compound, space group, experiment, functional, result
BeZr2Hf3Sb3, P63/mcm, -, r²SCAN+rVV10, density ρ 10.20 g/cc; atomisation energy per atom 5.60 eV/atom; DOS at EF 0.351 per eV per atom
Ir3Rh3Sc2B, R3m, -, r²SCAN, density ρ 12.84 g/cc; atomisation energy per atom 6.60 eV/atom; DOS at EF 0.46 per eV per atom
V2OBr4, C2/c, -, r²SCAN+U+rVV10, density ρ 4.32 g/cc; energy above the convex hull of competing phases 173 meV/atom
SnFe2CrGe2, Cmmm, -, r²SCAN, density ρ 7.43 g/cc; energy above the convex hull of competing phases 85 meV/atom; atomisation energy per atom 3.92 eV/atom; DOS at EF 0.46 per eV per atom
Si3H(NH2)NCl7, P1, -, r²SCAN+rVV10, density ρ 1.86 g/cc; energy above the convex hull of competing phases 57 meV/atom; atomisation energy per atom 3.82 eV/atom
Zn2Ir2Th, I4/mmm, -, r²SCAN, density ρ 13.53 g/cc; atomisation energy per atom 5.21 eV/atom; DOS at EF 0.50 per eV per atom
indium telluride chloride (InTeCl), P21/c, -, r²SCAN+rVV10, density ρ 4.96 g/cc; energy above the convex hull of competing phases -3 meV/atom; atomisation energy per atom 3.01 eV/atom
ZnN2H4Te, P21, -, r²SCAN+rVV10, density ρ 3.66 g/cc; energy above the convex hull of competing phases 134 meV/atom; atomisation energy per atom 3.14 eV/atom
WC-type molybdenum mononitride, -, "a = 2.87, c = 2.81 Å (Bh); MoN (hexagonal): density = 9.18 g/cm³ (theoretical (full) density)", PBEsol, density ρ 9.223 g/cc; average nearest-neighbor distance ⟨dNN⟩ 2.166 Å; lattice parameter a 2.845 Å; lattice parameter c 2.825 Å; average of the 6 shortest interatomic distances from the N site 2.166 Å
AgTlK2F6, Fm-3m, -, r²SCAN, density ρ 4.63 g/cc; energy above the convex hull of competing phases 67 meV/atom; atomisation energy per atom 3.43 eV/atom
LiLa2ReO6, P21/c, -, PBE, density ρ 7.36 g/cc; energy above the convex hull of competing phases 66 meV/atom; atomisation energy per atom 6.26 eV/atom
CrAs2O7, P21, -, r²SCAN+U, density ρ 3.85 g/cc
beryllium metaphosphate (BeP2O6), P43212, -, r²SCAN+rVV10, density ρ 2.67 g/cc; energy above the convex hull of competing phases 21 meV/atom; atomisation energy per atom 5.64 eV/atom
TiP-type HfAs, -, -, r²SCAN, density ρ 10.65 g/cc; atomisation energy per atom 5.77 eV/atom; DOS at EF 0.29 per eV per atom
LiBePS4, I-4, -, PBE, density ρ 2.13 g/cc; atomisation energy per atom 3.73 eV/atom
GaTlF6, R-3, -, PBEsol, density ρ 5.90 g/cc
Pt2MgLi3Ge2, R3m, -, r²SCAN, density ρ 8.46 g/cc; energy above the convex hull of competing phases 0 meV/atom; atomisation energy per atom 3.85 eV/atom; DOS at EF 0.31 per eV per atom
Ga2Fe2MgN5, C2, -, r²SCAN, density ρ 5.02 g/cc; energy above the convex hull of competing phases 114 meV/atom; atomisation energy per atom 4.42 eV/atom
Mn5Na2Ge2O10, C2, -, r²SCAN+U, density ρ 3.97 g/cc; energy above the convex hull of competing phases 60 meV/atom
RhFeO3, R3c, -, r²SCAN, density ρ 6.66 g/cc; energy above the convex hull of competing phases 6 meV/atom; atomisation energy per atom 5.01 eV/atom
Pd9SrSb2P3, P-62m, -, r²SCAN, density ρ 8.55 g/cc; energy above the convex hull of competing phases 261 meV/atom; atomisation energy per atom 3.96 eV/atom; DOS at EF 0.39 per eV per atom
InPbBr3, R-3, -, r²SCAN, density ρ 4.78 g/cc; atomisation energy per atom 2.76 eV/atom
Pt7Ir2B, R3m, -, r²SCAN, density ρ 20.51 g/cc; atomisation energy per atom 6.08 eV/atom; DOS at EF 1.445 per eV per atom
WCs2Se4, Fd-3m, -, r²SCAN, density ρ 4.39 g/cc; energy above the convex hull of competing phases 182 meV/atom; atomisation energy per atom 3.66 eV/atom
NbNaSe2, P63/mmc, -, r²SCAN+rVV10, density ρ 5.65 g/cc; atomisation energy per atom 4.52 eV/atom
Sn2Ca3Sr, Pn-3m, -, r²SCAN, density ρ 3.28 g/cc; atomisation energy per atom 3.16 eV/atom
tetragonal barium tetrafluorostannate, -, "density = 5.15 g/cm³ (tetragonal, X-ray density)", PBE, density ρ 4.79 g/cc; energy above the convex hull of competing phases 3 meV/atom; atomisation energy per atom 4.70 eV/atom
RbAlTi2O6, Cmcm, -, r²SCAN+rVV10, density ρ 3.80 g/cc; atomisation energy per atom 6.35 eV/atom
Ba2H3I, P-3m1, -, r²SCAN, density ρ 4.71 g/cc; energy above the convex hull of competing phases -13 meV/atom; atomisation energy per atom 3.11 eV/atom
CuCNO, Cmcm, -, r²SCAN+rVV10, density ρ 3.53 g/cc; energy above the convex hull of competing phases 872 meV/atom; atomisation energy per atom 4.53 eV/atom
Bi2PbS4, R-3m, "Bi2PbS4 (galenabismuthite, Pnma): density = 7.04 g/cm³ (298 K, specific gravity)", r²SCAN+rVV10, density ρ 6.83 g/cc; energy above the convex hull of competing phases 28 meV/atom; atomisation energy per atom 3.40 eV/atom
CsBiF6, R-3, -, r²SCAN, density ρ 5.05 g/cc; energy above the convex hull of competing phases -128 meV/atom; atomisation energy per atom 3.44 eV/atom